r²SCAN+rVV10 gives tetragonal GeS2 (I-42d) a unit cell volume of 279.7 Å³ and a number of formula units Z of 4.
MACE-MPA-0 (machine-learned potential) gives Ti2Al (Cmcm) a cell volume of 198.2 Å³ and a number of formula units Z of 4.
DFT (PBEsol) predicts that CrMoO6 (P42_12, #90) (remark: doubtful: it relaxed to a cell whose proportions differ from the given one's by over 8%) has a volume of the conventional unit cell of 217.7 Å³ and a number of formula units Z of 2.
rMS-RPBEl gives Li3LuSc2Te6 (P-31m, #162) a volume of the unit cell (Z = 1) of 325.1 Å³ and a volume per atom of 27.10 Å³.
r²SCAN+SOC gives MgCdGe4 (P2/m, #10) a unit cell volume (6 atoms) of 130.2 Å³.
rVV10 gives CuSe2O5 (C2/c, #15) (remark: not the ground state) a volume of the conventional unit cell (Z = 4) of 451.3 Å³.
DFT (PBE) predicts that Ga2AlInSb4 (Pm, #6) has a unit cell volume of 253.2 Å³, a number of formula units Z of 1 and a volume per atom of 31.65 Å³.
EAM (force field) gives FeCo4Ni4 (I4/mmm, #139) a unit cell volume (18 atoms) of 199.3 Å³.
DFT-LDA gives AlMoCo2 (Cmmm) a unit cell volume (8 atoms) of 94.73 Å³ and a volume per atom of 11.84 Å³.
PET-OMat-S (machine-learned potential) predicts that KMnF3 (P2_1/m, #11) (remark: not the ground state) has a conventional cell volume (20 atoms) of 307.1 Å³.
optB88-vdW predicts that YScNi2Ga10 (Pmmm, #47) has a unit cell volume of 244.4 Å³ and a number of atoms in the cell of 14.
PBE+D3(BJ) gives NbO2 (R-3m, #166) a cell volume V (hexagonal axes, 9 atoms) of 105.8 Å³.